DFT results

Crystal  Symmetry  Functional  Remark  Magnetic moment [μB per formula unit]
YGa  Cmcm  LAK  -  0.3
β-TeI  -  optB86b-vdW  -  0.00
GaSnTaO6  P312  r2SCAN+rVV10  -  0.00
Sm2ZrCo2Si3  Cmcm  PBEsol  4f moments left out  0.90
Cu3SeS2  Cmc21  r2SCAN  -  0.00
intermetallic Ni$_{4}$Pd  I4/mmm  r2SCAN  -  3.26
palladium selenide Pd$_{5}$Se  C2/m  r2SCAN  -  0.00
Pb2FeO2F2  I4/mmm  r2SCAN+rVV10  another spin order may be lower  3.90
intermetallic LaZnGa  P6$_{3}$/mmc  r2SCAN  -  0.00
RbKAgO(NO3)  P2  r2SCAN  -  0.00
zirconium rhenium oxide Zr$_{3}$Re$_{3}$O  Fd$\bar{3}$m  r2SCAN  -  0.00
intermetallic Li$_{2}$Tm$_{2}$Zn$_{15}$  R$\bar{3}$m  r2SCAN  4f moments left out  0.00
CoNiFe6  Cmmm  PBEsol  another spin order may be lower  16.36
holmium cesium selenide HoCsSe$_{2}$  R$\bar{3}$m  r2SCAN+SOC  another spin order may be lower  3.95
rhodium indium germanide Rh$_{3}$In$_{2}$Ge$_{5}$  I4/mmm  r2SCAN  -  0.00
yttrium manganese germanide YMnGe  P4/nmm  r2SCAN  other calculations of this phase find no net moment  3.68
intermetallic IrCo$_{2}$  P$\bar{3}$m1  PBEsol  other calculations of this phase find no net moment  3.18
intermetallic Mn$_{2}$CuAl$_{5}$  Amm2  LDA  another spin order may be lower  3.92
Li3FeN2  Ibam  LDA (VWN)  -  0.31
WC-type VC  -  TPSS  another spin order may be lower  0.69
RbTcO3  P-1  r2SCAN  -  0.00
lithium vanadium oxide Li$_{2}$V$_{6}$O$_{13}$  C2/m  r2SCAN+U  -  6.00
AgAlTeSe  I2$_{1}$2$_{1}$2$_{1}$  r2SCAN+rVV10  -  0.00
Zn$_{8}$(NH$_{2}$)$_{3}$(OH)$_{2}$F$_{11}$  P1  HSE06  -  0.00